Simulation summary

| Formula | Space group | Case | Method | Result |
|---|---|---|---|---|
| V3Cr2 | I4/mmm, tetragonal | - | PBEsol+DMFT at 600 K with a fixed double counting | magnetic-ion character at the poorer band edge in DMFT, set to 0 if gapless or if a wide band determines the gap 0.00 % |
| VNi | P4/mmm, tetragonal | u: 7.8, double counting: fixed, bands: pbesol, kelvin: 600 | PBEsol+DMFT at 600 K with U = 7.8 eV and a fixed double counting | magnetic-ion character at the poorer band edge in DMFT, set to 0 if gapless or if a wide band determines the gap 0.00 % |
| CoMnN2 | R3m | double counting: fixed, bands: r2scan, kelvin: 600 | r²SCAN+DMFT at 600 K with a fixed double counting | magnetic-ion character at the poorer band edge in DMFT, set to 0 if gapless or if a wide band determines the gap 0.00 % |
| NiPd5Tl2H2 | P4/mmm, tetragonal | double counting: fixed, bands: r2scan, kelvin: 600 | r²SCAN+DMFT at 600 K with a fixed double counting | magnetic-ion character at the poorer band edge in DMFT, set to 0 if gapless or if a wide band determines the gap 0.00 % |
| Ti4C3O | R-3m, rhombohedral | - | PBEsol+DMFT at 600 K with a fixed double counting | magnetic-ion character at the poorer band edge in DMFT, set to 0 if gapless or if a wide band determines the gap 0.00 % |
| Fe5Al4Si | P4/mmm, tetragonal | double counting: fixed, bands: r2scan, kelvin: 600 | r²SCAN+DMFT at 600 K with a fixed double counting | magnetic-ion character at the poorer band edge in DMFT, set to 0 if gapless or if a wide band determines the gap 0.00 %; mean persistent Fe moment (DMFT) 0.85 μB |
| Cu3Ru4O12 | Im-3, cubic | double counting: fixed, bands: pbesol, kelvin: 600 | PBEsol+DMFT at 600 K with a fixed double counting | magnetic-ion character at the poorer band edge in DMFT, set to 0 if gapless or if a wide band determines the gap 0.00 % |
| Mn5B6 | Cmmm | u: 6.0, j: 0.42, double counting: fixed, bands: r2scan, kelvin: 600 | r²SCAN+DMFT at 600 K with U = 6 eV, J = 0.42 eV and a fixed double counting | magnetic-ion character at the poorer band edge in DMFT, set to 0 if gapless or if a wide band determines the gap 0.00 % |